Calculated properties

- Mg3Sb2 (Fdd2): r2SCAN+rVV10 shifted to the HSE06 gap refractive index na at 589 nm 4.48, b-axis refractive index at 589 nm 4.18, refractive index for 589 nm light polarised parallel to the c-axis 3.81